r²SCAN+U shifted to the HSE06 gap gives orthorhombic BCr3O6 (space group Pnma, no. 62) a n∞ of 2.09, an electronic part of the relative permittivity (εel) of 4.38, a RI at 589 nm of 2.14, a Δn (long-wavelength limit) of 0.019, a birefringence Δn at 589 nm of 0.020 and an Abbe value of 30.
r²SCAN shifted to the HSE06 gap + SOC gives Ra3Ir2H12 (space group P-3m1) a n∞ of 1.98, an electronic part of the relative permittivity (εel) of 3.92, a RI at 589 nm of 2.03, a Δn (long-wavelength limit) of 0.014, a birefringence Δn at 589 nm of 0.014 and an Abbe value of 27.
r²SCAN shifted to the HSE06 gap gives monoclinic B4GeO9Rb2 (space group P2_1, no. 4) a n∞ of 1.56, an electronic part of the relative permittivity (εel) of 2.42, a RI at 589 nm of 1.57, a Δn (long-wavelength limit) of 0.024, a birefringence Δn at 589 nm of 0.025 and an Abbe value of 75.
r²SCAN+rVV10 shifted to the HSE06 gap gives Na3Pm2YSe6 (space group C2/m) a n∞ of 2.38, an electronic part of the relative permittivity (εel) of 5.65, a RI at 589 nm of 2.54, a Δn (long-wavelength limit) of 0.132, a birefringence Δn at 589 nm of 0.179 and an Abbe value of 10.
r²SCAN+U+rVV10 shifted to the HSE06 gap gives triclinic Cl6CrPbTl2 (space group P-1, no. 2) a n∞ of 1.97, an electronic part of the relative permittivity (εel) of 3.89, a RI at 589 nm of 2.03, a Δn (long-wavelength limit) of 0.051, a birefringence Δn at 589 nm of 0.064 and an Abbe value of 23.
r²SCAN shifted to the HSE06 gap gives orthorhombic Cs2O3Pb (space group Cmcm, no. 63) a n∞ of 1.93, an electronic part of the relative permittivity (εel) of 3.73, a RI at 589 nm of 2.02, a Δn (long-wavelength limit) of 0.029, a birefringence Δn at 589 nm of 0.043 and an Abbe value of 13.
r²SCAN shifted to the HSE06 gap predicts that 6H-perovskite Ba3InO9Ru2 has a n∞ of 2.44, an electronic part of the relative permittivity (εel) of 5.95, a RI at 589 nm of 2.60, a Δn (long-wavelength limit) of 0.336, a birefringence Δn at 589 nm of 1.203 and a direct optical absorption onset E_onset at 1 μm⁻¹ of 1.82 eV.
r²SCAN shifted to the HSE06 gap predicts that orthorhombic Na2NiSe2 (space group Cmc2_1, no. 36) has a n∞ of 2.44, an electronic part of the relative permittivity (εel) of 5.95, a RI at 589 nm of 2.73, a Δn (long-wavelength limit) of 0.542, a birefringence Δn at 589 nm of 0.740 and a direct optical absorption onset E_onset at 1 μm⁻¹ of 2.47 eV.
r²SCAN shifted to the HSE06 gap predicts that monoclinic CaNa2PaS4 (space group P2/m, no. 10) has a n∞ of 2.12, an electronic part of the relative permittivity (εel) of 4.48, a RI at 589 nm of 2.23, a Δn (long-wavelength limit) of 0.122, a birefringence Δn at 589 nm of 0.184 and a direct optical absorption onset E_onset at 1 μm⁻¹ of 2.33 eV.
r²SCAN shifted to the HSE06 gap gives Tl2Cu2TeO6 (space group C2/m) a n∞ of 2.29, an electronic part of the relative permittivity (εel) of 5.22, a RI at 589 nm of 2.47, a Δn (long-wavelength limit) of 0.182, a birefringence Δn at 589 nm of 0.267 and a direct optical absorption onset E_onset at 1 μm⁻¹ of 2.81 eV.
r²SCAN shifted to the HSE06 gap predicts that monoclinic Al2La4O9 (space group P2_1/c, no. 14) has a n∞ of 1.85, an electronic part of the relative permittivity (εel) of 3.44, a RI at 589 nm of 1.88, a Δn (long-wavelength limit) of 0.014, a birefringence Δn at 589 nm of 0.014 and an Abbe value of 44.
r²SCAN shifted to the HSE06 gap gives BaNb2O6 (space group C2/m) a n∞ of 1.98, an electronic part of the relative permittivity (εel) of 3.92, a RI at 589 nm of 2.02, a Δn (long-wavelength limit) of 0.128, a birefringence Δn at 589 nm of 0.136 and an Abbe value of 33.
r²SCAN shifted to the HSE06 gap gives trigonal Cl6LiNaRe (space group P-31c, no. 163) a n∞ of 1.86, an electronic part of the relative permittivity (εel) of 3.45, a RI at 589 nm of 1.91, a Δn (long-wavelength limit) of 0.014, a birefringence Δn at 589 nm of 0.018 and an Abbe value of 19.
r²SCAN shifted to the HSE06 gap predicts that trigonal As2CeO6Rb2 (space group P-3m1, no. 164) has a n∞ of 1.86, an electronic part of the relative permittivity (εel) of 3.44, a RI at 589 nm of 1.95, a Δn (long-wavelength limit) of 0.165, a birefringence Δn at 589 nm of 0.211 and an Abbe value of 9.3.
r²SCAN shifted to the HSE06 gap gives orthorhombic BaO10Pr2Ti3 (space group Cmcm, no. 63) a n∞ of 2.15, an electronic part of the relative permittivity (εel) of 4.63, a RI at 589 nm of 2.21, a Δn (long-wavelength limit) of 0.032, a birefringence Δn at 589 nm of 0.030 and an Abbe value of 26.
r²SCAN+rVV10 shifted to the HSE06 gap predicts that NaPb2YBr8 (space group P2/m) has a n∞ of 2.01, an electronic part of the relative permittivity (εel) of 4.06, a RI at 589 nm of 2.09, a Δn (long-wavelength limit) of 0.020, a birefringence Δn at 589 nm of 0.020 and an Abbe value of 18.
r²SCAN shifted to the HSE06 gap gives orthorhombic Hf3N4 (hafnium(IV) nitride) (space group Pnma, no. 62) a n∞ of 2.84, an electronic part of the relative permittivity (εel) of 8.09, a RI at 589 nm of 3.07, a Δn (long-wavelength limit) of 0.123, a birefringence Δn at 589 nm of 0.174 and a direct optical absorption onset E_onset at 1 μm⁻¹ of 2.39 eV.
r²SCAN shifted to the HSE06 gap gives monoclinic Bi2F4O (space group C2/c, no. 15) a n∞ of 1.95, an electronic part of the relative permittivity (εel) of 3.81, a RI at 589 nm of 1.99, a Δn (long-wavelength limit) of 0.029, a birefringence Δn at 589 nm of 0.032 and an Abbe value of 36.
r²SCAN shifted to the HSE06 gap gives Ba3Er2O5F2 (space group I4/mmm) a n∞ of 1.82, an electronic part of the relative permittivity (εel) of 3.33, a RI at 589 nm of 1.85, a Δn (long-wavelength limit) of 0.013, a birefringence Δn at 589 nm of 0.014 and an Abbe value of 42.
r²SCAN+rVV10 shifted to the HSE06 gap predicts that Rb2Tl2PbBr6 (space group C2/m) has a n∞ of 1.95, an electronic part of the relative permittivity (εel) of 3.81, a RI at 589 nm of 2.04, a Δn (long-wavelength limit) of 0.044, a birefringence Δn at 589 nm of 0.065 and an Abbe value of 15.
r²SCAN+rVV10 shifted to the HSE06 gap gives orthorhombic F5HgSc (space group Immm, no. 71) a n∞ of 1.54, an electronic part of the relative permittivity (εel) of 2.37, a RI at 589 nm of 1.55, a Δn (long-wavelength limit) of 0.045, a birefringence Δn at 589 nm of 0.048 and an Abbe value of 54.
r²SCAN+rVV10 shifted to the HSE06 gap predicts that triclinic C13H17ClN4O (space group P-1, no. 2) has a n∞ of 1.73, an electronic part of the relative permittivity (εel) of 3.00, a RI at 589 nm of 1.78, a Δn (long-wavelength limit) of 0.384, a birefringence Δn at 589 nm of 0.461 and an Abbe value of 17.
r²SCAN shifted to the HSE06 gap predicts that orthorhombic GaO8PaV2 (space group Cmmm, no. 65) has a n∞ of 2.27, an electronic part of the relative permittivity (εel) of 5.14, a RI at 589 nm of 2.35, a Δn (long-wavelength limit) of 0.180, a birefringence Δn at 589 nm of 0.209 and an Abbe value of 19.
r²SCAN+rVV10 shifted to the HSE06 gap gives orthorhombic PaPbRbS4 (space group Imma, no. 74) a n∞ of 2.42, an electronic part of the relative permittivity (εel) of 5.85, a RI at 589 nm of 2.62, a Δn (long-wavelength limit) of 0.056, a birefringence Δn at 589 nm of 0.058 and a direct optical absorption onset E_onset at 1 μm⁻¹ of 2.70 eV.